Simulation summary

According to r²SCAN, half-Heusler NbCoGe has a Fröhlich α (electrons) of 0.296, a binding energy of the electron polaron of 13 meV, an electron effective mass including polaronic renormalisation of 1.3 m_e and an average energy of the polar longitudinal-optic modes of 43 meV.

At the r²SCAN level, BaBi2Ga2O7 in C2 shows a Fröhlich α (electrons) of 3.39, a binding energy of the electron polaron of 149 meV, an electron effective mass including polaronic renormalisation of 2.2 m_e and an average energy of the polar longitudinal-optic modes of 42 meV.

At the r²SCAN level, BaCuSeF in P4/nmm, no. 129 shows a Fröhlich α (electrons) of 1.73, a binding energy of the electron polaron of 49 meV, an electron effective mass including polaronic renormalisation of 0.61 m_e and an average energy of the polar longitudinal-optic modes of 27 meV.

According to r²SCAN, Rb$_2$PbO$_3$ in Cmc2$_1$, no. 36 has a Fröhlich α (electrons) of 2.56, a binding energy of the electron polaron of 99 meV, an electron effective mass including polaronic renormalisation of 0.82 m_e, a hole Fröhlich parameter α$_h$ of 10.5 and an average energy of the polar longitudinal-optic modes of 38 meV.

At the r²SCAN+rVV10 and r²SCAN level, C$_2$H$_8$NNaO$_6$P$_2$ in P$\bar{1}$, no. 2 shows a Fröhlich α (electrons) of 2.52, a binding energy of the electron polaron of 182 meV, an electron effective mass including polaronic renormalisation of 1.3 m_e, a hole Fröhlich parameter α$_h$ of 5.39, a polaronic binding energy of a hole of 407 meV and an average energy of the polar longitudinal-optic modes of 69 meV.

According to r²SCAN, SrAl$_2$Sb$_2$O$_7$ in R32, no. 155 has a Fröhlich α (electrons) of 3.46, a binding energy of the electron polaron of 173 meV, a hole Fröhlich parameter α$_h$ of 4.61, a polaronic binding energy of a hole of 236 meV and an average energy of the polar longitudinal-optic modes of 48 meV.

According to r²SCAN, SrHf$_2$F$_{10}$ in C2/c, no. 15 has a Fröhlich α (electrons) of 13.5, a hole Fröhlich parameter α$_h$ of 17.7 and an average energy of the polar longitudinal-optic modes of 41 meV.

According to r²SCAN+rVV10 and r²SCAN, CHKN$_2$ (potassium hydrogen cyanamide) in P2$_1$2$_1$2$_1$, no. 19 has a Fröhlich α (electrons) of 3.80, a binding energy of the electron polaron of 146 meV, an electron effective mass including polaronic renormalisation of 1.5 m_e, a hole Fröhlich parameter α$_h$ of 11.4 and an average energy of the polar longitudinal-optic modes of 36 meV.

According to r²SCAN, SrMg$_2$WN$_4$ in Pmn2$_1$, no. 31 has a Fröhlich α (electrons) of 1.66, a binding energy of the electron polaron of 111 meV, an electron effective mass including polaronic renormalisation of 1.3 m_e, a hole Fröhlich parameter α$_h$ of 2.34, a polaronic binding energy of a hole of 156 meV and an average energy of the polar longitudinal-optic modes of 65 meV.

According to r²SCAN, Dy$_2$ZnS$_4$ in Pnma, no. 62 has a Fröhlich α (electrons) of 1.76, a binding energy of the electron polaron of 65 meV, an electron effective mass including polaronic renormalisation of 0.89 m_e, a hole Fröhlich parameter α$_h$ of 1.77, a polaronic binding energy of a hole of 65 meV and a hole effective mass including the polaron correction of 0.97 m_e.

At the r²SCAN level, CaAu$_2$F$_8$ in I422, no. 97 shows a Fröhlich α (electrons) of 5.12, a binding energy of the electron polaron of 242 meV and an average energy of the polar longitudinal-optic modes of 44 meV.

At the r²SCAN level, Cu$_3$TaTeSe$_3$ in R3m, no. 160 shows a Fröhlich α (electrons) of 0.126, a binding energy of the electron polaron of 3.5 meV, an electron effective mass including polaronic renormalisation of 1.1 m_e, a hole Fröhlich parameter α$_h$ of 0.091, a polaronic binding energy of a hole of 2.6 meV and a hole effective mass including the polaron correction of 0.63 m_e.

At the r²SCAN+rVV10 and r²SCAN level, KMgSb in P4/nmm, no. 129 shows a Fröhlich α (electrons) of 0.892, a binding energy of the electron polaron of 20 meV, an electron effective mass including polaronic renormalisation of 0.35 m_e, a hole Fröhlich parameter α$_h$ of 1.76 and a polaronic binding energy of a hole of 39 meV.

At the r²SCAN level, Cu2GaAlSe2S2 in C2 shows a Fröhlich α (electrons) of 0.249, a binding energy of the electron polaron of 9.9 meV, an electron effective mass including polaronic renormalisation of 0.19 m_e, a hole Fröhlich parameter α$_h$ of 0.533, a polaronic binding energy of a hole of 21 meV and an average energy of the polar longitudinal-optic modes of 40 meV.

At the r²SCAN+rVV10 and r²SCAN level, BiSiTe3 in P-31m shows a Fröhlich α (electrons) of 0.525, a binding energy of the electron polaron of 7.9 meV, an electron effective mass including polaronic renormalisation of 0.27 m_e, a hole Fröhlich parameter α$_h$ of 1.00, a polaronic binding energy of a hole of 15 meV and a hole effective mass including the polaron correction of 0.85 m_e.

At the r²SCAN level, cerussite (lead carbonate) in Pnma, no. 62 shows a Fröhlich α (electrons) of 3.57, a binding energy of the electron polaron of 141 meV, an electron effective mass including polaronic renormalisation of 1.4 m_e, a hole Fröhlich parameter α$_h$ of 6.04 and an average energy of the polar longitudinal-optic modes of 38 meV.

At the r²SCAN level, Ba3SrSi2 in Pmc21 shows a Fröhlich α (electrons) of 0.604, a binding energy of the electron polaron of 14 meV, an electron effective mass including polaronic renormalisation of 0.60 m_e, a hole Fröhlich parameter α$_h$ of 0.762, a polaronic binding energy of a hole of 17 meV and a hole effective mass including the polaron correction of 0.91 m_e.

According to r²SCAN, Tb$_2$O$_3$ (terbium sesquioxide) in Ia$\bar{3}$, no. 206 has a Fröhlich α (electrons) of 1.85, a binding energy of the electron polaron of 131 meV, an electron effective mass including polaronic renormalisation of 0.72 m_e and an average energy of the polar longitudinal-optic modes of 69 meV.

At the r²SCAN level, Ca$_2$HoTaO$_6$ in P2$_1$/c, no. 14 shows a Fröhlich α (electrons) of 3.06, a binding energy of the electron polaron of 219 meV, an electron effective mass including polaronic renormalisation of 1.9 m_e, a hole Fröhlich parameter α$_h$ of 7.15 and an average energy of the polar longitudinal-optic modes of 68 meV.

According to r²SCAN+rVV10 and r²SCAN, Mg4Te3Se in P-4m2 has a Fröhlich α (electrons) of 0.635, a binding energy of the electron polaron of 24 meV, an electron effective mass including polaronic renormalisation of 0.28 m_e, a hole Fröhlich parameter α$_h$ of 1.28 and a polaronic binding energy of a hole of 49 meV.

According to r²SCAN+rVV10 and r²SCAN, SrTeS3 in Pna2_1 has a Fröhlich α (electrons) of 1.35, a binding energy of the electron polaron of 38 meV, an electron effective mass including polaronic renormalisation of 0.63 m_e, a hole Fröhlich parameter α$_h$ of 1.19, a polaronic binding energy of a hole of 34 meV and a hole effective mass including the polaron correction of 0.55 m_e.

According to r²SCAN+rVV10 and r²SCAN, PtCr$_2$O$_8$ in C2/m, no. 12 has a Fröhlich α (electrons) of 0.547, a binding energy of the electron polaron of 55 meV, an electron effective mass including polaronic renormalisation of 1.3 m_e, a hole Fröhlich parameter α$_h$ of 0.855, a polaronic binding energy of a hole of 86 meV and a hole effective mass including the polaron correction of 2.7 m_e.

At the r²SCAN level, LiSrB$_3$S$_6$ in Cc, no. 9 shows a Fröhlich α (electrons) of 3.64, a binding energy of the electron polaron of 116 meV, an electron effective mass including polaronic renormalisation of 5.5 m_e, a hole Fröhlich parameter α$_h$ of 3.45, a polaronic binding energy of a hole of 108 meV and a hole effective mass including the polaron correction of 4.3 m_e.

At the r²SCAN level, SiO2 in Cm shows a Fröhlich α (electrons) of 2.15, a binding energy of the electron polaron of 216 meV, an electron effective mass including polaronic renormalisation of 1.0 m_e, a hole Fröhlich parameter α$_h$ of 31.9 and an average energy of the polar longitudinal-optic modes of 98 meV.